Calculated properties

formula, symmetry, system, method, remark, result, experiment
CaCo3O14P4, P2_1/c, -, r²SCAN+U, -, crystallographic density Dx 3.78 g cm⁻³; energy above the convex hull of competing phases -1 meV atom⁻¹, -
Ga6Mn2Zr3, Pmmn, -, r2SCAN meta-GGA, -, crystallographic density Dx 7.13 g cm⁻³; energy above the convex hull of competing phases -2 meV atom⁻¹; crystal binding energy relative to isolated atoms 4.23 eV/atom; density of states at the Fermi level 0.57 per eV per atom, -
amorphous tin tungsten indium oxide (Sn0.73W0.19In0.08O2.15), -, -, r²SCAN+rVV10, a learned potential made the glass, dens. 6.374 g cm⁻³; tensile modulus 90.600 GPa; ⟨CN_cation⟩ 5.622; mean bond distance 2.029 Å; formation energy -1.821 eV/atom, -
CsCu5S3, Pmma, -, r2SCAN meta-GGA, -, crystallographic density Dx 5.39 g cm⁻³; energy above the convex hull of competing phases 11 meV atom⁻¹; crystal binding energy relative to isolated atoms 3.70 eV/atom, -
AuCu3S2, R-3m, -, r2SCAN meta-GGA, -, crystallographic density Dx 5.99 g cm⁻³, -
Rh4SbTe3, P63/mmc, -, r2SCAN meta-GGA, -, crystallographic density Dx 9.63 g cm⁻³; energy above the convex hull of competing phases 52 meV atom⁻¹; crystal binding energy relative to isolated atoms 4.27 eV/atom; density of states at the Fermi level 0.58 per eV per atom, -
CaV2(AsO4)2F2, C2, -, r²SCAN+U, -, crystallographic density Dx 3.89 g cm⁻³; energy above the convex hull of competing phases 23 meV atom⁻¹, -
"amorphous Te-As (27 at.% As, balance Te)", -, -, r²SCAN+rVV10, a learned potential made the glass, mass density ρm 5.46 g cm⁻³, -
orthorhombic vanadium pentoxide, Pmmn, -, r²SCAN+U+rVV10, -, crystallographic density Dx 3.49 g cm⁻³; energy above the convex hull of competing phases 5 meV atom⁻¹, density = 3.357 g/cm³
Be3ScSi3Zr2, P-62m, -, r2SCAN meta-GGA, -, crystallographic density Dx 4.25 g cm⁻³; energy above the convex hull of competing phases 3 meV atom⁻¹; crystal binding energy relative to isolated atoms 5.26 eV/atom; density of states at the Fermi level 0.25 per eV per atom, -
strontium digallide, P6_3/mmc, -, DFT (PBEsol), -, crystallographic density Dx 5.387 g cm⁻³; mean distance to the closest neighbouring atom 2.829 Å; lattice constant a 4.552 Å; length of lattice vector c 7.802 Å; average nearest-neighbor distance at the 14-coordinate Sr site 3.369 Å, -
As3AuPt4Sr2, P-4m2, -, r2SCAN meta-GGA, -, crystallographic density Dx 11.2 g cm⁻³, -
amorphous indium hafnium zinc gallium oxide (In0.57Hf0.24Zn0.12Ga0.07O1.56), -, -, r²SCAN+rVV10, a learned potential made the glass, mass density ρm 7.43 g cm⁻³, -
H4Pb, C2/c, P = 8 GPa, r²SCAN+rVV10, -, crystallographic density Dx 7.967 g cm⁻³; mean distance to the closest neighbouring atom 1.560 Å; average nearest-neighbor distance at the 4-coordinate Pb site 2.259 Å, -
Ir3P3I5Cl, P31m, -, r²SCAN+D3(BJ), -, crystallographic density Dx 7.454 g cm⁻³; mean distance to the closest neighbouring atom 2.452 Å; lattice constant a 6.394 Å; length of lattice vector c 8.428 Å; mean Ir–neighbor distance (6 nearest neighbors) 2.534 Å, -
RhRuZn6, Fm-3m, -, r2SCAN meta-GGA, -, crystallographic density Dx 9.25 g cm⁻³; energy above the convex hull of competing phases 6 meV atom⁻¹; crystal binding energy relative to isolated atoms 2.85 eV/atom; density of states at the Fermi level 0.37 per eV per atom, -
CoLi2NiO4, P2/m, -, r²SCAN+U, -, crystallographic density Dx 4.97 g cm⁻³; energy above the convex hull of competing phases 10 meV atom⁻¹, -
"amorphous Se-As (36 at.% As, balance Se)", -, -, r²SCAN+rVV10, a learned potential made the glass, dens. 4.374 g cm⁻³; tensile modulus 13.592 GPa; mean coordination number (MCN) 2.360; mean bond distance 2.419 Å; formation energy -0.027 eV/atom, -
BiO5Ru2, P2_1, -, r²SCAN+rVV10, -, crystallographic density Dx 8.22 g cm⁻³; energy above the convex hull of competing phases 99 meV atom⁻¹; crystal binding energy relative to isolated atoms 4.91 eV/atom; density of states at the Fermi level 0.18 per eV per atom, -
B16CrSc7, P6/mmm, -, DFT (PBEsol), -, crystallographic density Dx 3.96 g cm⁻³; energy above the convex hull of competing phases 11 meV atom⁻¹; density of states at the Fermi level 0.23 per eV per atom, -
Ga2InLaO6, Pbcn, -, r2SCAN meta-GGA, -, crystallographic density Dx 6.16 g cm⁻³; energy above the convex hull of competing phases 31 meV atom⁻¹; crystal binding energy relative to isolated atoms 5.36 eV/atom, -
amorphous Si92B8 oxynitride with 92% N, -, -, r²SCAN+rVV10, a learned potential made the glass, dens. 2.965 g cm⁻³; tensile modulus 245.768 GPa; ⟨CN_cation⟩ 3.930; mean bond distance 1.719 Å; formation energy -1.181 eV/atom, -
amorphous Zn59Si21W20 oxide, -, -, r²SCAN+rVV10, a learned potential made the glass, mass density ρm 5.20 g cm⁻³, -
Al2GaP3, Cc, -, r2SCAN meta-GGA, -, crystallographic density Dx 2.93 g cm⁻³; energy above the convex hull of competing phases 3 meV atom⁻¹; crystal binding energy relative to isolated atoms 4.03 eV/atom, -